According to RPBE, montebrasite (LiAl(PO$_4$)(OH)) has a static dielectric constant κ of 7.9. At the r2SCAN+rVV10 level, BaSrZnS$_3$ (Pnma) shows a ∂E$_g$/∂p of -34.3 meV/GPa, a computed band-gap deformation potential dE_g/d ln V of 1.82 eV, a computed a$_V$ (lowest direct gap) of 1.82 eV and a bulk modulus B of 53.0 GPa. According to DFT (r2SCAN), Pb$_2$SnSTe$_2$ (P3m1) (-0.8% biaxial strain in the (0001) plane) has a strain energy E$_s$ of 0.861 meV atom⁻¹ and an average in-plane normal stress (+ tensile, − compressive) of -0.556 GPa. At the r2SCAN+rVV10 level, rhombohedral InGaZnO$_4$(11-20) on orthorhombic Ag$_2$GeO$_3$(010) shows an interfacial work of separation of 1.46 J/m2, a shortest distance across the interface of 1.77 Å and an interface dipole barrier of 0.05 eV. According to a dielectric-dependent hybrid with spin–orbit coupling, the NaTa$_{0.5}$Nb$_{0.5}$O$_3$/K$_{0.5}$Na$_{0.5}$Ta$_{0.75}$Nb$_{0.25}$O$_3$ heterojunction on SrTiO$_3$(001) has a barrier height for holes going from the first layer to the second layer of -0.121 eV, a computed band gap of the first layer of 3.915 eV and a computed band gap of the second layer of 3.713 eV. At the DFT (r2SCAN) level, HfRhGa$_2$ (Cmcm) shows a cell volume per atom of 16.2 Å³/atom. At the r2SCAN's bands fitted to HSE06's (with spin-orbit coupling) level, orthorhombic ZnSnN2 (Pna21) shows a bandgap of the input band structure (HSE06 with SOC) of 1.37 eV. According to r2SCAN+rVV10, manganese ditelluride (P-3m1) has an electronic density of states N(E$_F$) with SO coupling of 0.39 per eV per atom. At the DFT-PBEsol level, Sc$_3$As$_2$Se (Immm) shows a cell volume per atom of 19.8 Å³/atom. According to r2SCAN+rVV10, cubic HoS(100) on cubic ScAs(100) has an interfacial work of separation of 1.92 J/m2, a shortest distance across the interface of 2.73 Å and a junction contact potential of -1.96 eV. At the DFT (r2SCAN) level, TiNbMo2 (Fm-3m) (remark: metallic, and in good metals electrons carry most of the heat) shows a B/G ratio of 5.17, a speed of sound (longitudinal) of 5.45 km s⁻¹, a v$_t$ of 2.14 km s⁻¹, a Debye sound velocity v$_D$ of 2.42 km s⁻¹, a Debye temperature of 285 K and an amorphous limit of the lattice thermal conductivity of 0.85 W/mK. At the r2SCAN+rVV10 level, C10H12Br4CoN2 (P-1) shows a C 2p PDOS per atom integrated over occupied states of 2.6, a barycentre of the filled part of the C 2p band referenced to the valence band edge E$_v$ of -5.86 eV, a Br 4p PDOS per atom integrated over occupied states of 5.6 and a barycentre of the filled part of the Br 4p band referenced to the valence band edge E$_v$ of -2.01 eV. At the DFT (r2SCAN) level, YRh2IrC (P4/mmm) shows a G-modulus of 81.4 GPa, a tensile modulus of 218 GPa, a lateral contraction ratio ν of 0.34, a volumetric mass density of 11.5 g/cm^3, a bulk modulus B of 221 GPa and an elastic anisotropy (universal index) of 0.21. According to DFT (r2SCAN), Y$_6$TcO$_{12}$ (R-3) has a conduction-band density-of-states effective mass of 5.5 mₑ, an effective density of states at the conduction band edge at room temperature of 3.2e+20 per cm³, an energy separation to the next conduction band of the same spin of 0.00 eV, an energy distance to the bottom of the conduction band of opposite spin of 0.41 eV, a hole effective mass m$_h$* of 8.2 mₑ and a hole DOS effective mass of 11 mₑ. According to DFT (r2SCAN), K4ZnW3O12 (P-1) has a G-modulus of 14.0 GPa, a tensile modulus of 36.4 GPa, a lateral contraction ratio ν of 0.30, a volumetric mass density of 4.53 g/cm^3, a bulk modulus B of 29.9 GPa and an elastic anisotropy (universal index) of 0.84. At the DFT (r2SCAN) level, Rb$_2$KNpF$_6$ (P2$_1$/c) shows an energy above the ground-state hull of 46 meV atom⁻¹, a cohesive energy (E$_{coh}$) of 4.60 eV/atom, a volumetric mass density of 4.44 g/cm^3 and a formation energy per atom including spin-orbit coupling of -3.370 eV/atom.